Simulation summary

ThNF (thorium nitride fluoride) (R-3m), vacancy on the F sublattice (V_F), at the defect's most favorable μ limit by r²SCAN with HSE06 band edges => defect formation energy at the valence band maximum (q = +1) -1.64 eV, defect formation energy at the valence band maximum (q = -1) 3.26 eV
Ga1 La2 Mg1 N1 (P4/mmm) by r²SCAN => abs(CQ) for Mg 16.5 MHz, Mg NQR frequency ν_NQR (highest line) 4.96 MHz, principal EFG component Vzz at the Ga site -0.98 ×10²¹ V/m², Ga-site field-gradient asymmetry parameter 0.00, abs(CQ) for Ga 4.04 MHz, Ga NQR frequency ν_NQR (highest line) 2.02 MHz
Cd4 O8 Si1 Sn1 (I-4) by r²SCAN+D3(BJ)-ATM => effective mass of electrons 0.27 mₑ
Al12 Ca1 Pt6 (R-3m) by r²SCAN => CIELAB lightness 79, CIELAB a* (+ red, − green) 1, b* (CIELAB color) 0.00, C* (CIELAB color) 1
As1 I5 Sr4 (C2/m) by r²SCAN+rVV10 => energy separation ΔE to the next valence band 0.16 eV
Al1 F15 Mn4 (C2/c), double counting: following, bands: r2scan, kelvin: 600 by r²SCAN+DMFT at 600 K, paramagnetic => paramagnetic bandgap Eg calculated with DMFT 2.8 eV, maximum persistent local moment μ_loc (one Cartesian component, paramagnetic DMFT) 3.91 μ_B, largest equal-time local moment ⟨m_z²⟩^(1/2) from dynamical mean-field theory (DMFT) 3.96 μ_B
O9 Sn5 (P2/m) by HSE06 => theoretical band gap 0.9 eV
O6 Se1 Sr3 (P21/c), electron transport by r²SCAN + spin-orbit coupling => peak τ-scaled power factor σS²/τ at 300 K 12 ×10¹⁰ W/(m K² s), peak τ-scaled power factor σS²/τ at 600 K 33 ×10¹⁰ W/(m K² s), peak τ-scaled power factor σS²/τ at 900 K 49 ×10¹⁰ W/(m K² s)
cubic BP (110) grown on stannite Ag2ZnSnS4 (001) by r²SCAN+rVV10 => work of separation (WoS) 0.546 J/m², shortest interfacial contact distance 2.39 Å, interfacial dipole energy -0.120 eV
C6H8N2 (P21/c) by r²SCAN+rVV10 => number of electrons in occupied 2p states per C atom 2.9, VBM-referenced center of mass of the occupied C 2p partial DOS -5.07 eV, number of electrons in occupied 1s states per H atom 0.7, VBM-referenced center of mass of the occupied H 1s partial DOS -5.46 eV, number of electrons in occupied 2p states per N atom 3.6, VBM-referenced center of mass of the occupied N 2p partial DOS -3.79 eV
Fe1 Ga1 Ir6 (P4/mmm) by r²SCAN => number of electrons in occupied 4p states per Ga atom 2.3, gallium 4p band centre (filled states only, Fermi level at zero) -4.89 eV
ZnInGaO4 (indium gallium zinc oxide) (R3m), Si interstitial (Si_i) by HSE06 (remark: further charges may be stable) => charge-state transition level (1+/2+) referenced to the VBM 2.92 eV, charge-state transition level (1+/2+) under the CBM 0.11 eV, charge-state transition level (0/1+) referenced to the VBM 3.00 eV, charge-state transition level (0/1+) under the CBM 0.03 eV